DFT results

We ran WC on As1 Be1 Cs4 P1 (space group No. 160) and found that its average electron effective mass is 0.30 m_e.

We ran hybrid DFT (HSE06) on Al1 K1 Te2 (space group No. 84) (+3% biaxial strain in (001), no Poisson relaxation) and found that its average electron effective mass is 0.75 m_e.

When Br14 Fe1 Zr6 (space group No. 64) is calculated with r²SCAN+rVV10, the average electron effective mass is 11.00 m_e.

When Al2 In3 P3 Sb2 (space group No. 44) (-1% uniaxial deformation along [100]) is calculated with DFT (r2SCAN), the average electron effective mass is 0.12 m_e.

We ran DFT (r2SCAN) on Ba2 O6 Re1 Sr1 (space group No. 148) and found that its average electron effective mass is 2.70 m_e.

When Mg1 O4 W1 (space group No. 63) is calculated with vdW-DF-cx (remark: doubtful), the average electron effective mass is 4.00 m_e.

When C₆H₁₁F₆N₂P (space group No. 14) is calculated with rVV10, the average electron effective mass is 3.83 m_e.

We ran DFT (r2SCAN) on Al2 K2 O9 P2 (space group No. 2) and found that its average electron effective mass is 0.52 m_e.

We ran DFT (r2SCAN) on K2PdCl2F4 (space group I4/mmm) and found that its average electron effective mass is 0.74 m_e.

When inverse spinel Mg₂SnO₄ (space group No. 74) is calculated with DFT (r2SCAN), the average electron effective mass is 0.34 m_e.

We ran HSE06+D3 on Hg1 Po1 Se2 (space group No. 12) (remark: doubtful) and found that its average electron effective mass is 0.42 m_e.

When Sc2In2Al3N7 (space group Cm) (-0.8% uniaxial strain along [010]) is calculated with DFT (PBEsol), the average electron effective mass is 0.86 m_e.